- BaAu2Te2S6 (P-1): r²SCAN+rVV10 average volume of barium atoms by Bader partitioning 28.2 Å³, average volume of gold atoms by Bader partitioning 32.5 Å³, average volume of tellurium atoms by Bader partitioning 23.2 Å³, average volume of sulfur atoms by Bader partitioning 30.0 Å³
- Sc6IrO12 (R-3), neutral Ir interstitial, 38-atom cell, from the pure elements: LDA (remark: doubtful: it includes the strain energy of another functional's geometry) defect formation energy 1.23 eV